YPd2Ga (No. 166) by r²SCAN -> volume of the conventional unit cell (hexagonal axes, 12 atoms) 224.4 Å³
FeGe3SeSTe2 (No. 6) by PBE (remark: not the ground state) -> volume of the conventional unit cell 201.1 Å³, number of formula units Z 1
Ge4C (No. 12) by PET-OMat-S (machine-learned potential) -> volume of the conventional unit cell 370.6 Å³, number of atoms in the cell 20, volume per atom 18.53 Å³
Sr2SnTiO6 (Amm2) by LDA -> volume of the conventional unit cell (Z = 2) 246.8 Å³, volume per atom 12.34 Å³
karrooite (MgTi2O5) (No. 63) by r²SCAN+U -> volume of the conventional unit cell (Z = 4) 364.8 Å³
Pb3Mg4TiO12 (R3) by r²SCAN+rVV10 -> volume of the conventional unit cell (hexagonal axes) 694.8 Å³, number of formula units Z 3, volume per atom 11.58 Å³
V6GaRh (Pm-3) by PBEsol -> volume of the conventional unit cell 105.1 Å³, number of atoms in the cell 8
Nb4Zn (C2/m) by r²SCAN -> volume of the conventional unit cell 173.8 Å³, number of formula units Z 2, volume per atom 17.38 Å³
ZnSiN2 (No. 160) by optB88-vdW -> volume of the conventional unit cell (hexagonal axes) 129.5 Å³, number of atoms in the cell 12, volume per atom 10.79 Å³
CaMgCu2As2 (No. 164) by LDA -> volume of the conventional unit cell (6 atoms) 102.4 Å³
Pt5In2 (No. 66) by PBEsol -> volume of the conventional unit cell (Z = 4) 470.3 Å³, volume per atom 16.80 Å³
In2CuSn (No. 156) by PET-OMat-S (machine-learned potential) (remark: doubtful: it relaxed to a cell whose proportions differ from the given one's by over 8%) -> volume of the conventional unit cell (Z = 1) 94.78 Å³